Calculated properties

Formula	Space group	Functional	Remark	Magnetic moment per formula unit [μB]
monoclinic aluminum orthoborate (AlBO₃)	P2₁/c, monoclinic	r2SCANh	-	0.00
orthorhombic IrPd₂Zn₃	Cmmm, orthorhombic	BEEF-vdW	-	0.00
cubic Rh₂CrIn	Fm3̄m, cubic	DFT (r2SCAN)	-	0.00
orthorhombic ScNbSi	Pnma, orthorhombic	DFT (r2SCAN)	the magnetic order is undecided	0.58
monoclinic LiAl(CN₂)₂	C2/c, monoclinic	DFT (r2SCAN)	-	0.00
ramsdellite titania	Pnma, orthorhombic	hybrid DFT (HSE06)	-	0.00
Na5VO4(SO4)	P-42m	DFT (r2SCAN)	-	0.00
hexagonal BaPtSb	P6̄m2, hexagonal	r2SCAN+rVV10	-	0.00
monoclinic Mg₉Sb₄As₂	C2/m, monoclinic	HSE06+D3	-	0.00
monoclinic Li₂Fe₃SnO₈	Cc, monoclinic	r2SCAN+U	-	4.00
KRh2Ge2	I4/mmm	DFT (r2SCAN)	-	0.00
monoclinic CuGeI₃	Pm, monoclinic	r2SCAN+rVV10	-	0.00
trigonal Ta₂BCl₂	P3̄m1, trigonal	r2SCAN+rVV10	-	0.00
tetragonal Ti₂Fe₄GaAs	P4/mmm, tetragonal	DFT (r2SCAN)	-	0.00
tetragonal CuMgNiF₆	P4₂nm, tetragonal	r2SCAN+U	-	0.00
orthorhombic Ca₂ZrO₄	Pbca, orthorhombic	DFT (r2SCAN)	-	0.00